DFT results

[r2SCAN] BiRhGeO6 (P-31c): density of states at the Fermi energy including spin-orbit interaction = 0.20 per eV per atom
[r²SCAN+SOC] tetragonal Ca5Ge3 (I4/mcm, #140) (remark: The undoped crystal's own electrons and holes change the coefficient by 10 μV/K or more up to 10²¹ per cm³ at 300 K, up to 10²¹ at 600 K and up to 10²¹ at 900 K, and the second set's often at heavier doping and lower temperature too. Those values, of which some even have their sign reversed, hang on the overlap, and on giving electrons and holes the same relaxation time. r2SCAN can close a real gap. HSE06 gives these bands no gap): intrinsic carrier concentration at room temperature = 1.5e+20 cm⁻³, intrinsic carrier concentration at 600 K = 2.8e+20 cm⁻³, intrinsic carrier concentration at 900 K = 4.5e+20 cm⁻³
[r²SCAN+U+rVV10] C16H20MnN2O18 (P-1): energy above the convex hull = 239 meV atom⁻¹, density = 1.86 g/cm³
[r²SCAN+rVV10] ScIBr (P21/m): energy above the convex hull = 8 meV atom⁻¹, E_coh = 3.92 eV per atom, density = 4.49 g/cm³, formation enthalpy with spin-orbit coupling = -1.528 eV per atom